Task: estimate the r2SCAN meta-GGA result for triclinic Li4MnVAs3O12 in P1.
Answer: Voigt–Reuss–Hill shear modulus 36.22 GPa, Young's modulus (Voigt–Reuss–Hill average) 94.09 GPa, largest local spin magnetic moment μ_spin 4.335 μB, ν_H 0.299, v_L (polycrystal) 5.931 km/s and transverse sound velocity v_t of the polycrystalline aggregate 3.178 km/s

Q: What does DFT-LDA give for Cd2GeSiAs4 in I-4?
A: The Voigt–Reuss–Hill shear modulus is 33.30 GPa, the Young's modulus (Voigt–Reuss–Hill average) is 85.84 GPa, the elastic stiffness c11 is 101.4 GPa, the elastic stiffness c12 is 52.30 GPa and the elastic stiffness c13 is 53.69 GPa.

Task: estimate the PET-OMat-S (machine-learned potential) result for monoclinic CaSn5Te6 in C2/m.
Answer: Voigt–Reuss–Hill shear modulus 20.53 GPa, Young's modulus (Voigt–Reuss–Hill average) 52.71 GPa, ν_H 0.284, v_L (polycrystal) 3.410 km/s, transverse sound velocity v_t of the polycrystalline aggregate 1.874 km/s and Debye temperature from elastic wave velocities 193.7 K

Q: What does MACE-MPA-0 (machine-learned potential) give for rhombohedral Hf4Mo in R-3m?
A: The Voigt–Reuss–Hill shear modulus is 48.91 GPa, the Young's modulus (Voigt–Reuss–Hill average) is 130.5 GPa, the elastic stiffness c11 is 208.8 GPa, the elastic stiffness c12 is 99.62 GPa, the elastic stiffness c13 is 91.09 GPa and the elastic stiffness c33 is 200.3 GPa.

Q: What does DFT (PBEsol) give for cubic CaLu2O4 in Fd-3m?
A: The Voigt–Reuss–Hill shear modulus is 49.93 GPa, the Young's modulus (Voigt–Reuss–Hill average) is 132.6 GPa, the elastic stiffness c11 is 173.2 GPa, the elastic stiffness c12 is 106.5 GPa and the elastic stiffness c44 is 65.43 GPa.

Task: estimate the DFT (PBEsol) result for trigonal NaMgSbI6 in P312.
Answer: Voigt–Reuss–Hill shear modulus 6.45 GPa, Young's modulus (Voigt–Reuss–Hill average) 16.97 GPa, elastic stiffness c11 29.77 GPa, elastic stiffness c12 14.00 GPa and elastic stiffness c13 9.16 GPa

Q: What does PET-MAD-S 1.6 (machine-learned potential) give for tetragonal Cd3BeS3Se in P4/mmm?
A: The Voigt–Reuss–Hill shear modulus is 39.31 GPa, the Young's modulus (Voigt–Reuss–Hill average) is 101.7 GPa, the elastic stiffness c11 is 127.1 GPa, the elastic stiffness c12 is 53.66 GPa, the elastic stiffness c13 is 58.22 GPa and the elastic stiffness c33 is 143.4 GPa.

Q: What does PET-MAD-S 1.6 (machine-learned potential) give for tetragonal MoRuAl in I4mm?
A: The Voigt–Reuss–Hill shear modulus is 100.9 GPa, the Young's modulus (Voigt–Reuss–Hill average) is 256.1 GPa, the elastic stiffness c11 is 301.6 GPa, the elastic stiffness c12 is 120.8 GPa, the elastic stiffness c13 is 141.5 GPa and the elastic stiffness c33 is 252.2 GPa.

Task: estimate the PET-OMat-S (machine-learned potential) result for Mg2HgZn3Te6 in P3m1.
Answer: Voigt–Reuss–Hill shear modulus 15.31 GPa, Young's modulus (Voigt–Reuss–Hill average) 40.37 GPa, elastic stiffness c11 57.66 GPa, elastic stiffness c12 28.47 GPa, elastic stiffness c13 22.90 GPa and elastic stiffness c33 69.85 GPa

Task: estimate the DFT (PBEsol) result for hexagonal zinc carbodiimide in P63/mmc.
Answer: Voigt–Reuss–Hill shear modulus 28.50 GPa, Young's modulus (Voigt–Reuss–Hill average) 79.40 GPa, elastic stiffness c11 157.2 GPa, elastic stiffness c12 71.59 GPa and elastic stiffness c13 86.97 GPa